First-principles data

amorphous Hf0.8Pr0.2O1.9 on GaN was studied in r2SCAN with hybrid band edges (remark: a learned potential made the glass; 4f levels left out), where its valence-band offset ΔE_v (barrier for holes) equals 1.058 eV.

Ag2 Se1 Te2 in C2/m, No. 12 was studied in DFT-LDA, where its DOS within ~0.2 eV of E_F equals 0.538 states/eV per atom.

Within r2SCAN+rVV10 with HSE06 band edges, AlInAs₂(100) [zincblende (110)] contacted by Ti(0001) (remark: this method failed a lab check: a barrier's change between two metals on one substrate) is found to have an n-type Schottky barrier height of 0.715 eV and a p-type Schottky barrier height of 0.683 eV.

Al1 Bi3 Ga4 P2 in Cm, No. 8 was studied in GGA-PBEsol, where its calculated VBM–CBM gap equals 0.0 eV.

Pb1 V5 in Cmmm, No. 65 was studied in r2SCAN+SOC (remark: doubtful: it includes the strain energy of another functional's geometry), where its heat of formation equals 0.1 eV atom⁻¹.

Within r2SCAN+rVV10, 2H-MoSe₂ is found to have an axial strain ε_a (%) at a volume strain of 1% of 0.13 and a percent c-axis strain at 1% volumetric strain of 0.74.

As1 Ge1 Sc4 Te2 in P2/m, No. 10 was studied in r2SCAN meta-GGA, where its C11 equals 141 GPa, its C12 equals 39.1 GPa, its C13 equals 48.1 GPa, its C22 equals 141 GPa, its C23 equals 48.7 GPa and its C33 equals 127 GPa.

Within r2SCAN meta-GGA, Fe1 Hf2 Ta1 in P4/mmm, No. 123 is found to have an average partial charge on hafnium by Bader partitioning of 1.05 e, an average partial charge on tantalum by Bader partitioning of -0.78 e and an average partial charge on iron by Bader partitioning of -1.33 e.

Within HSE06 hybrid DFT, Br6 I1 Na1 in R3̄, No. 148 is found to have a cell volume per atom of 35 Å³ per atom.

MoSbOF9 in P21/c was studied in HSE06 hybrid DFT, where its electronic dielectric constant equals 2.18, its refraction index equals 1.48, its Δn equals 0.017, its reflectivity below the band gap equals 0.037 and its α_el equals 11.5 Å³ per formula unit.

Within r2SCAN+D4, RbC in P-62m is found to have a cell volume per atom of 27 Å³ per atom.

Within r2SCAN+rVV10, non-crystalline Si-Y-O (cation ratio Si:Y = 77:23) (remark: a learned potential made the glass) is found to have an isochoric specific heat capacity from harmonic phonons at 500 K of 0.803 J g⁻¹ K⁻¹ and an isochoric specific heat capacity from harmonic phonons at 600 K of 0.851 J g⁻¹ K⁻¹.